Calculated properties

We ran r2SCAN on the (0001) surface of CaCuSb (space group P63/mmc) (ending in half a plane of Ca over CuSb) and found that its surface energy is 0.91 J/m².
We ran HSE06+SOC on MnP4 (space group Cc) and found that its undoped Seebeck coefficient (second, 900 K) is 591 μV/K.
When La<sub>3</sub>InS<sub>6</sub> (space group P2<sub>1</sub>2<sub>1</sub>2) is calculated with HSE06, the calculated band gap is 1.82 eV.
We ran r2SCAN+U ΔSCF, scaled to measurement on CaAl<sub>2</sub>ON<sub>2</sub> (space group Cmc2<sub>1</sub>) and found that its estimated energy of Ce³⁺'s lowest 4f-5d absorption is 2.80 eV.
We ran r2SCAN+U on BaCaFeF<sub>7</sub> (space group P2/c) (at 300 K) and found that its frequency below which heat is carried (50%) is 45 cm-1 and its frequency below which heat is carried (90%) is 268 cm-1.
We ran GFN1-xTB (tight binding) on B<sub>3</sub>N<sub>2</sub>P (space group I-4m2) (at 20 GPa) and found that its volume is 7.3 Å³ per atom.
We ran r2SCAN on Ir<sub>2</sub>PdAl<sub>3</sub> (space group P4/mmm) and found that its resistivity times mean free path along worst axis is 20.1 ×10⁻¹⁶ Ω m².
When Rb<sub>3</sub>Sc<sub>2</sub>PuS<sub>6</sub> (space group C2/m) is calculated with r2SCAN+rVV10 shifted to the HSE06 gap, the refractive index at 589 nm (nearly perpendicular to the ab plane) is 2.14, the refractive index at 589 nm (at 4° from a) is 2.36 and the refractive index at 589 nm (along b) is 2.36.
We ran PBEsol on TiMoAl<sub>4</sub> (space group Amm2) and found that its lowest optical phonon at the zone centre (negative if imaginary) is 176.8 cm⁻¹.
We ran r2SCAN+rVV10 with HSE06 band edges on the AgInTe<sub>2</sub>(001)/MgSb<sub>2</sub>O<sub>6</sub>(100) heterojunction and found that its valence offset (film less substrate) is 2.99 eV and its conduction offset (film less substrate) is 0.51 eV.
We ran r2SCAN on Cu<sub>3</sub>Se<sub>2</sub> (space group R3m) and found that its mean Bader charge (Cu) is 0.45 e and its mean Bader charge (Se) is -0.67 e.
We ran BLYP on zinc oxide and found that its lattice constant a is 3.312 Å and its lattice constant c is 5.358 Å. In experiments on it, a = 3.249, c = 5.207 Å (wurtzite, 300 K).
When Zr6FeAl2 on AlGaN2(000-1) is calculated with r2SCAN with HSE06 band edges (remark: this method failed its lab check), the electron barrier is 1.01 eV and the hole barrier is 3.17 eV.
We ran r2SCAN on the (30-1) N-niobium pentoxide surface (top layer O, then NbO<sub>2</sub>) and found that its outer atoms move out from slab middle (O) is 0.20 Å.
When cobalt hydrogencyanamide (space group Pnnm) is calculated with r2SCAN, the vibrational free energy (50 K) is 155 meV/atom, the vibrational free energy (100 K) is 154 meV/atom, the vibrational free energy (200 K) is 148 meV/atom, the vibrational free energy (298 K) is 135 meV/atom, the vibrational free energy (600 K) is 71 meV/atom and the vibrational free energy (1000 K) is -59 meV/atom.
We ran r2SCAN+rVV10 on SrAg2SnSe4 (space group I222) and found that its bulk over shear modulus is 2.83, its longitudinal sound speed is 3.19 km/s, its transverse sound speed is 1.56 km/s, its mean sound speed is 1.76 km/s, its Debye temperature is 175 K and its minimum lattice thermal conductivity is 0.40 W/(m K).
When Sr<sub>3</sub>Pt<sub>4</sub>Ga<sub>2</sub> (space group C2/m) is calculated with r2SCAN, the states at Fermi level with spin-orbit coupling is 0.36 per eV per atom.
When CB electrons in NaTbO<sub>2</sub> (space group I4<sub>1</sub>/amd) is calculated with r2SCAN+SOC, the highest power factor over relaxation time (300 K) is 5.6 ×10¹⁰ W/(m K² s), the highest power factor over relaxation time (600 K) is 17 ×10¹⁰ W/(m K² s) and the highest power factor over relaxation time (900 K) is 32 ×10¹⁰ W/(m K² s).
When CB electrons in BaLa<sub>2</sub>MgO<sub>5</sub> (space group Immm) is calculated with r2SCAN+SOC, the Seebeck coefficient at 600 K (doping 1e+18 per cm³) is -595 μV/K, the Seebeck coefficient at 600 K (doping 1e+19 per cm³) is -398 μV/K, the Seebeck coefficient at 600 K (doping 1e+20 per cm³) is -211 μV/K and the Seebeck coefficient at 600 K (doping 1e+21 per cm³) is -76 μV/K.
When La<sub>4</sub>IrS<sub>3</sub> (space group Cmmm) is calculated with r2SCAN+rVV10, the formation energy is -2.00 eV per atom.
We ran r2SCAN on the (11-20) Zr<sub>6</sub>RhBi<sub>2</sub> surface (space group P-62m) (top layer 2 Zr, then RhBi<sub>2</sub>) and found that its work function is 3.34 eV.
We ran r2SCAN on Ca<sub>3</sub>NbO<sub>6</sub> (space group R-3) and found that its bulk modulus is 109 GPa.
We ran r2SCAN on MoRu<sub>2</sub>Ni (space group P4/mmm) and found that its density of states within about 0.2 eV of the Fermi level is 0.607 states/eV per atom and its mean Fermi velocity is 4.928 10⁵ m/s.
When the (21-30) BaSn<sub>3</sub>O<sub>4</sub> surface (space group P-62c) (top layer Sn, then Sn, 2 O (out of Sn<sub>2</sub>O<sub>2</sub>), BaO (out of BaSnO), BaO, Sn, Sn, SnO<sub>2</sub> (out of Sn<sub>2</sub>O<sub>2</sub>) and 2 O and, on the other side, top layer Sn (out of Sn<sub>2</sub>O<sub>2</sub>), then Sn, 2 O, Sn (out of BaSnO), 2 O, 2 Sn (out of Sn<sub>2</sub>O<sub>2</sub>), Sn and BaO) is calculated with r2SCAN, the mean surface energy is 0.45 J/m², the empty surface states below conduction bottom is 0.22 eV and the mean tensile surface stress averaged over directions is 0.2 N/m.